Q: What does r2SCAN give for a nearest-neighbor Va(Cd)–Br(Te) pair in sphalerite-type cadmium(II) telluride?
A: The metastable transition level above valence band (0/-1) is 0.11 eV.

Q: What does HSE06 give for a nearest-neighbor C(P)–Be(In) pair in zinc-blende indium monophosphide?
A: The metastable transition level above valence band (+2/+1) is 0.31 eV, the metastable transition level below conduction band (+2/+1) is 1.04 eV, the metastable transition level above valence band (+1/0) is 0.35 eV, the metastable transition level below conduction band (+1/0) is 1.00 eV, the metastable transition level above valence band (0/-1) is 0.03 eV and the metastable transition level below conduction band (0/-1) is 1.32 eV.

Task: estimate the r2SCAN result for a nearest-neighbor Si(N)–P(Si) pair in beta-trisilicon tetranitride (remark: P_Si–Si_N(0) can rearrange into a lower defect; P_Si–Si_N can rearrange into a lower defect).
Answer: metastable transition level above valence band (+1/0) 0.68 eV

Q: What does HSE06 give for Ca on Al's site next to Ge on Al's site in wurtzite AlN in P63mc?
A: The metastable transition level above valence band (0/-1) is 5.52 eV, the metastable transition level below conduction band (0/-1) is 0.08 eV, the metastable transition level above valence band (-1/-2) is 4.76 eV and the metastable transition level below conduction band (-1/-2) is 0.84 eV.

Task: estimate the HSE06 result for Ca on Zr's site next to Ta on Zr's site in monoclinic ZrO2 in P21/c (remark: the host may rearrange around Ca_Zr–Ta_Zr(+1)).
Answer: metastable transition level above valence band (+1/0) 1.49 eV and metastable transition level below conduction band (+1/0) 3.72 eV

Task: estimate the HSE06 result for a nearest-neighbor N(O)–Mg(Ti) pair in anatase titanium(IV) oxide in I41/amd (remark: Mg_Ti–N_O(+5) has rearranged away from the named sites; Mg_Ti–N_O(+5) may not be converged).
Answer: metastable transition level above valence band (+5/+4) 2.92 eV and metastable transition level below conduction band (+5/+4) 0.73 eV

Task: estimate the HSE06 result for a nearest-neighbor O(i)–N(i) pair in 4H-carborundum (remark: N_i–O_i can rearrange into a lower defect; the host may rearrange around N_i–O_i(+1)).
Answer: metastable transition level above valence band (+1/0) 1.93 eV and metastable transition level below conduction band (+1/0) 1.21 eV

Q: What does HSE06 give for a nearest-neighbor H(i)–H(i) pair in wurtzite beryllium monoxide in P63mc?
A: The metastable transition level above valence band (+2/+1) is 5.54 eV, the metastable transition level below conduction band (+2/+1) is 4.04 eV, the metastable transition level above valence band (+1/0) is 2.43 eV, the metastable transition level below conduction band (+1/0) is 7.14 eV, the metastable transition level above valence band (0/-1) is 8.56 eV and the metastable transition level below conduction band (0/-1) is 1.02 eV.

Q: What does HSE06 give for a nearest-neighbor Va(Sc)–N(O) pair in cubic scandium sesquioxide?
A: The metastable transition level above valence band (+4/+3) is 1.64 eV, the metastable transition level below conduction band (+4/+3) is 4.05 eV, the metastable transition level above valence band (+3/+2) is 0.57 eV, the metastable transition level below conduction band (+3/+2) is 5.12 eV, the metastable transition level above valence band (0/-1) is 3.28 eV and the metastable transition level below conduction band (0/-1) is 2.42 eV.

Task: estimate the HSE06 result for a vacancy of O next to interstitial H in InGaZnO4 in P2/m (an ordered alloy).
Answer: metastable transition level above valence band (+2/+1) 1.12 eV and metastable transition level below conduction band (+2/+1) 1.87 eV

Q: What does HSE06 give for C on Al's site next to Mg on Al's site in α-Al2O3 in R-3c (remark: C_Al–Mg_Al(-4) has rearranged away from the named sites; the host may rearrange around C_Al–Mg_Al(-4); C_Al–Mg_Al(-4) may not be converged)?
A: The metastable transition level above valence band (-3/-4) is 6.36 eV and the metastable transition level below conduction band (-3/-4) is 1.74 eV.

Q: What does r2SCAN give for a nearest-neighbor Y(Zr)–P(Si) pair in zircon-type ZrSiO4?
A: The metastable transition level above valence band (0/-1) is 5.28 eV and the metastable transition level above valence band (-1/-2) is 4.79 eV.

Task: estimate the HSE06 result for Si on Hf's site next to interstitial O in HfZrO4 in Pc (an ordered alloy) (remark: some electrons of Si_Hf–O_i(-4) may be the host's own; Si_Hf–O_i(-4) may not be converged).
Answer: metastable transition level above valence band (-3/-4) 4.94 eV and metastable transition level below conduction band (-3/-4) 0.64 eV

Q: What does r2SCAN give for a nearest-neighbor N(O)–In(Ga) pair in beta-gallium sesquioxide in C2/m?
A: The metastable transition level above valence band (+3/+2) is -0.41 eV and the metastable transition level above valence band (+2/+1) is -0.41 eV.

Q: What does HSE06 give for a nearest-neighbor Va(Ge)–Si(Ge) pair in hexagonal germanium(IV) oxide (remark: Si_Ge–v_Ge(-4) may not be converged; Si_Ge–v_Ge can rearrange into a lower defect)?
A: The metastable transition level above valence band (-3/-4) is 4.28 eV and the metastable transition level below conduction band (-3/-4) is 1.19 eV.

Task: estimate the r2SCAN result for a nearest-neighbor S(O)–N(O) pair in m-hafnium(IV) oxide (remark: a level of N_O–S_O may be missing).
Answer: metastable transition level above valence band (+2/+1) 1.03 eV, metastable transition level above valence band (+1/0) 2.81 eV and metastable transition level above valence band (0/-1) 1.41 eV